Calculated properties

[LAK] triclinic Ca2HfZrGe2O10 (P-1, no. 2) (remark: doubtful: it includes the strain energy of another functional's geometry): ΔH_mix relative to CaHfGeO5 (C2/c) and CaZrGeO5 (C2/c) = -1.776 meV per atom